Calculated properties

Calculations on ZrTi₅Al₃ (P6̄m2) with PBEsol yield a volume of the conventional unit cell of 301.5 Å³ and a number of atoms in the cell of 18.
With r²SCAN, we obtain for Pd₇Ga₃ (C2/m) a volume of the conventional unit cell (Z = 2) of 293.0 Å³.
Calculations on HfSn3O8 (P2) with PBEsol yield a volume of the conventional unit cell (Z = 1) of 143.9 Å³.
Calculations on antifluorite K₂O with BLYP yield a volume of the conventional unit cell of 281.5 Å³ and a number of formula units Z of 4.
With PET-OMat-S+D3(BJ) (machine-learned potential), we obtain for In₂YAlN₄ (Ama2) a volume of the conventional unit cell of 472.5 Å³ and a number of formula units Z of 4.
Calculations on Rb₃Ge₃Br₂ClI₆ (Cm) with MACE-MPA-0+D3(BJ) (machine-learned potential) yield a volume of the conventional unit cell (Z = 2) of 1169 Å³.
With r²SCAN+rVV10, we obtain for LiOCN (R3m) a volume of the conventional unit cell (hexagonal axes, 12 atoms) of 126.1 Å³.
Calculations on Cs₂BiInI₆ (I4/m) with r²SCAN yield a volume of the conventional unit cell of 984.8 Å³ and a number of atoms in the cell of 20.
With vdW-DF3-opt2, we obtain for Ba₂CdH₆ (Fm3̄m) a volume of the conventional unit cell of 534.8 Å³ and a number of formula units Z of 4.
With PBEsol, we obtain for Y₂SSe₂ (P6̄m2) a volume of the conventional unit cell (Z = 1) of 144.5 Å³.
With rigid-ion Morse (force field), we obtain for ordered BaZr₀.₅Ti₀.₅O₃ (Fm3̄m) a volume of the conventional unit cell (40 atoms) of 548.4 Å³.
With r²SCAN+U, we obtain for Mg₄VO₅ (P3̄m1) a volume of the conventional unit cell (Z = 3) of 283.5 Å³.
With r²SCAN+U, we obtain for Ni₅O₄(SO₄) (R3̄m) a volume of the conventional unit cell (hexagonal axes, 84 atoms) of 823.2 Å³.
Calculations on CoPt₃Cu (R3m) with r²SCAN yield a volume of the conventional unit cell (hexagonal axes) of 208.9 Å³, a number of formula units Z of 3 and a volume per atom of 13.93 Å³.
With r²SCAN, we obtain for Ti6GaSi (P-6m2) a volume of the conventional unit cell of 126.5 Å³ and a number of formula units Z of 1.
Calculations on NbN (Fm3̄m) with r²SCAN yield a volume of the conventional unit cell of 85.80 Å³, a number of atoms in the cell of 8 and a volume per atom of 10.72 Å³.
Calculations on NaCoF₃ (Pnma) with r²SCAN yield a volume of the conventional unit cell (Z = 4) of 231.8 Å³ and a volume per atom of 11.59 Å³.
Calculations on Cu₂HgSiS₂Te₂ (Fmm2) with AM05 yield a volume of the conventional unit cell of 750.3 Å³ and a number of atoms in the cell of 32.
With PBEsol, we obtain for Al4Sb3As (P-43m) a volume of the conventional unit cell of 219.9 Å³ and a number of atoms in the cell of 8.
Calculations on PtSbAs (Pca2₁) with HSE06 yield a volume of the conventional unit cell of 241.4 Å³ and a number of atoms in the cell of 12.
With PBE+U, we obtain for GdFeGe2O7 (Cmme) a volume of the conventional unit cell of 523.2 Å³, a number of atoms in the cell of 44 and a volume per atom of 11.89 Å³.
With HSE06, we obtain for MoSbAs (Cmc2₁) a volume of the conventional unit cell of 227.7 Å³, a number of formula units Z of 4 and a volume per atom of 18.98 Å³.
Calculations on Cd₅HgS₃Te₃ (Cm) with Stillinger-Weber (force field) yield a volume of the conventional unit cell of 698.5 Å³ and a number of formula units Z of 2.
Calculations on beta-CuI (P3̄m1) with r²SCAN+rVV10 yield a volume of the conventional unit cell (Z = 2) of 104.7 Å³.
Calculations on Cd₇MgS₆Se₂ (P3m1) with r²SCAN yield a volume of the conventional unit cell of 415.3 Å³ and a number of formula units Z of 1.
With r²SCAN+rVV10, we obtain for RbAgTe (P4/nmm) a volume of the conventional unit cell (6 atoms) of 192.4 Å³ and a volume per atom of 32.06 Å³.
Calculations on Mg₂Zr₅O₁₂ (P1̄) with r²SCAN yield a volume of the conventional unit cell (Z = 2) of 444.6 Å³.
Calculations on CdMn₁₆Cr₇O₃₂ (P1) with HSE06 yield a volume of the conventional unit cell of 614.9 Å³, a number of atoms in the cell of 56 and a volume per atom of 10.98 Å³.
Calculations on La₅Rh₁₅B₄ (P4/mmm) with r²SCAN yield a volume of the conventional unit cell of 378.0 Å³ and a number of atoms in the cell of 24.
With MACE-MPA-0 (machine-learned potential), we obtain for K₂Se₅ (C2/m) a volume of the conventional unit cell (14 atoms) of 430.6 Å³.
Calculations on BeZnSi2Sb3P (P1) with PBEsol yield a volume of the conventional unit cell (8 atoms) of 186.3 Å³.
With LDA, we obtain for PtZnAl₄ (I422) a volume of the conventional unit cell of 186.4 Å³, a number of formula units Z of 2 and a volume per atom of 15.53 Å³.